Bi6SeO12 (space group R-3, rhombohedral), V_{O}⁰, Wyckoff position 18f (0.04, 0.16, 0.89), in the O-rich limit by r2SCAN meta-GGA (remark: Another defect let the crystal relax to a form that is 7 meV per atom lower, so the crystal is unstable at 0 K, and these numbers are for the undistorted form) → defect formation energy (no ionic relaxation) 2.55 eV, total magnetic moment change ΔM 0.0 μB
LuCuO3 (space group Pnma, orthorhombic), V_{Lu}⁰, Lu-rich limit by r2SCAN meta-GGA → defect formation energy (no ionic relaxation) 14.87 eV, total magnetic moment change ΔM 1 μB
C14H12InN5O8 (space group Aea2), neutral H vacancy, site 8b at 0.04 0.06 0.65, H-rich by r2SCAN+rVV10 → defect formation energy (no ionic relaxation) 2.81 eV, total magnetic moment change ΔM 1 μB
Ag2SiO3 (space group P212121, orthorhombic), V_{Si}⁰, Si-rich limit by r2SCAN meta-GGA (remark: ends as Ag on Si's site beside a vacancy of Ag) → defect formation energy (no ionic relaxation) 14.23 eV, total magnetic moment change ΔM 2 μB
LaAlSi2 (space group P-3m1), neutral Al vacancy, Al-rich by r2SCAN meta-GGA → defect formation energy (no ionic relaxation) 1.54 eV
CrNb4S8 (space group P63/mmc, hexagonal), V_{S}⁰, 4f (1/3, 2/3, z) with z = 0.12, S-rich chemical potentials by r2SCAN meta-GGA → defect formation energy (no ionic relaxation) 3.53 eV, total magnetic moment change ΔM 0.1 μB
Co3Pt5 (space group P4/mmm, tetragonal), V_{Pt}⁰, 2g position, fractional coordinates 0, 0, 0.26, Pt-rich chemical potential by r2SCAN meta-GGA → defect formation energy (no ionic relaxation) 1.85 eV, total magnetic moment change ΔM -0.1 μB
Cr4Al11 (space group P-1), neutral Cr vacancy, site 2i at 0.28 0.85 0.6, Cr-rich by r2SCAN meta-GGA → defect formation energy (no ionic relaxation) 1.60 eV, total magnetic moment change ΔM 2.3 μB
Cu2InAlTe4 (space group I-42m), neutral In vacancy, In-rich by r2SCAN+rVV10 → defect formation energy (no ionic relaxation) 2.62 eV
MgZnSi2As4 (space group I-4, tetragonal), V_{As}⁰, As-rich limit by r2SCAN meta-GGA → defect formation energy (no ionic relaxation) 3.43 eV, total magnetic moment change ΔM 1 μB
inverse spinel Mg2SnO4 (space group Imma), neutral Sn vacancy, Sn-rich by r2SCAN meta-GGA → defect formation energy (no ionic relaxation) 12.14 eV, total magnetic moment change ΔM 0.0 μB
BaN2 (space group C2/c, monoclinic), V_{Ba}⁰, Ba-rich limit by r2SCAN meta-GGA → defect formation energy (no ionic relaxation) 3.51 eV, total magnetic moment change ΔM 0.3 μB
Ba2Y(CO3)2F3 (space group Pbcn), neutral Ba vacancy, Ba-rich by r2SCAN meta-GGA → defect formation energy (no ionic relaxation) 12.38 eV
1T'-TaTe2 (space group C2/m, monoclinic), V_{Te}⁰, 4i site at (0.29, 0, 0.38), Te-rich conditions by r2SCAN+rVV10 → defect formation energy (no ionic relaxation) 2.84 eV, total magnetic moment change ΔM 0.0 μB
Nd2CdGe2 (space group P4/mbm), neutral Cd vacancy, Cd-rich by r2SCAN meta-GGA → defect formation energy (no ionic relaxation) 1.34 eV
Sr2Zn2As3 (space group C2/m), neutral Zn vacancy, site 4i at 0.46 0 0.19, Zn-rich by r2SCAN meta-GGA → defect formation energy (no ionic relaxation) 1.43 eV, total magnetic moment change ΔM 0.0 μB